DFT results

According to r2SCAN meta-GGA, AgAlGeSe4 (space group I-4) has a formation enthalpy of -0.56 eV/atom. According to PBEsol+DMFT, the (010) surface of Fe4ZnGa (space group C2/m) (6.0 Å film) has a largest local d moment surviving at long times in the paramagnet of 2.368 μB and a max. instantaneous d moment of 2.644 μB. According to rVV10, a sheet of SnZnS2 (space group Cm) (1 layer) (remark: doubtful) has a valence band maximum below the vacuum level of 6.08 eV. According to r2SCAN meta-GGA, Ba2PdCu (space group P21/m, monoclinic) has an electric field gradient V_zz at Pd of 6.36 ×10²¹ V/m², a Pd quadrupolar asymmetry parameter η_Q of 0.56, a magnitude of the Pd quadrupole coupling constant of 102 MHz, a position of the highest-frequency peak in the palladium NQR spectrum of 28.9 MHz, an electric field gradient V_zz at Cu of 4.82 ×10²¹ V/m² and a Cu quadrupolar asymmetry parameter η_Q of 0.70. At the r2SCAN and HSE06 level, Ba3AgNb2O9 (space group C2/m, monoclinic) shows an ε_∞ of 5.01, an ε_ionic of 61.1, an optical index n of 2.24, a Δn of 0.234, a reflectance R (hν < E_g) of 0.146 and an optical polarizability of 29.8 Å³ per formula unit. At the r2SCAN meta-GGA level, Y4CTe2Se (space group P2/m, monoclinic) shows a minimum yttrium–carbon bond distance d_min of 2.51 Å, a minimum yttrium–selenium bond distance d_min of 2.85 Å and a minimum yttrium–tellurium bond distance d_min of 3.02 Å. According to r2SCAN meta-GGA, Cr2TiS4 (space group Cm) has an elastic tensor component C44 of 60.1 GPa, an elastic tensor component C55 of 53.5 GPa, an elastic tensor component C66 of 29.9 GPa, an elastic tensor component C15 of -9.2 GPa, an elastic tensor component C25 of 7.1 GPa and an elastic tensor component C35 of 3.4 GPa. At the r2SCAN+rVV10 with HSE06 band edges level, the tetragonal CuMnAs(001)/cubic aluminum phosphide (100) interface (remark: this method failed a lab check: a barrier's change between two metals on one substrate) shows a Schottky barrier height for electrons of 0.912 eV and a Schottky barrier height for holes of 1.35 eV. According to r2SCAN meta-GGA, PdAuGa4 (space group P4/mmm) has an elastic tensor component C11 of 123 GPa, an elastic tensor component C12 of 73.3 GPa, an elastic tensor component C13 of 88.1 GPa, an elastic tensor component C33 of 113 GPa, an elastic tensor component C44 of 26.8 GPa and an elastic tensor component C66 of 12.5 GPa. According to r2SCAN meta-GGA, La3Y3Zn3AlSn2 (space group Imm2, orthorhombic) has a wavenumber of the lowest-lying optical phonon at the Brillouin zone centre (negative if imaginary) of 39.12 cm^-1. At the HSE03 level, the (110) surface plane of Ra2SrPtO6 (space group Fm-3m, cubic) (6.1 Å film) shows a valence band maximum below the vacuum level of 4.40 eV. At the PBEsol on HSE06 bands + spin-orbit coupling level, KBC (space group P63/mmc, hexagonal) shows an orientation-averaged electron mobility at 300 K of 253.6 cm2/V·s, an electron mobility (⊥ c, 300 K) of 303.1 cm2/V·s, a μ_e along c at 300 K of 154.7 cm2/V·s, a one-third of the trace of the hole mobility tensor at 300 K of 76.89 cm2/V·s, a basal-plane μ_p at 300 K of 95.44 cm2/V·s and a hole mobility parallel to c at T = 300 K of 39.78 cm2/V·s. According to r2SCAN meta-GGA, Hf4PdGa3 (space group Pmm2) has a calculated energy band gap of 0.00 eV. At the r2SCAN meta-GGA level, MgVSiO4 (space group Cmcm) shows a formation enthalpy of -2.76 eV/atom. According to r2SCAN+D3(BJ), HfZr2S2Se4 (space group P3m1, trigonal) (at 3 GPa) has a relative volume change of -7.030 %. At the AM05 level, ScBiS2 (space group C2/c, monoclinic) shows a calculated energy band gap of 0.00 eV. According to r2SCAN meta-GGA, the (11-23) surface plane of beta′-Mg9Si5 (outermost layer Si, subsurface Mg2Si3, Si and Mg) has an outward displacement of the outermost Si atoms relative to the slab centre of -0.36 Å. According to DFT (PBEsol), Na2MgI4 (space group Cmmm, orthorhombic) has a hole effective mass m_h* harmonically averaged over directions of 0.767 mₑ, a Voigt–Reuss–Hill shear modulus of 7.77 GPa, a polycrystalline Young's modulus (Hill) of 19.33 GPa, an isotropic Poisson ratio (VRH) of 0.243 and a polycrystalline longitudinal elastic wave velocity v_l of 2.441 km/s. At the r2SCAN meta-GGA level, NaPuO(AsO4) (space group C2/c, monoclinic) shows a formation enthalpy of -2.33 eV/atom. At the r2SCAN meta-GGA level, SrMg4Ga4 (space group P42/nmc) shows a calculated energy band gap of 0.00 eV. At the r2SCAN meta-GGA level, CsV2SbO8 (space group P-3, trigonal) shows a formation enthalpy of -2.27 eV/atom. According to r2SCAN+rVV10, HfMo2O8 (space group P-3m1) has a calculated smallest same-k valence-to-conduction gap with SOC of 3.74 eV. At the r2SCAN meta-GGA level, Nb5Ge2Sb (space group I4/mcm) shows an electric field gradient V_zz at Ge of 6.98 ×10²¹ V/m², a Ge quadrupolar asymmetry parameter η_Q of 0.39, a magnitude of the Ge quadrupole coupling constant of 33.1 MHz, a position of the highest-frequency peak in the germanium NQR spectrum of 5.44 MHz, an electric field gradient V_zz at Sb of 8.07 ×10²¹ V/m² and a Sb quadrupolar asymmetry parameter η_Q of 0.00. At the r2SCAN meta-GGA level, Sr2Pt5Ge3 (space group Ibam, orthorhombic) shows a volume of 19.9 Å³ per atom.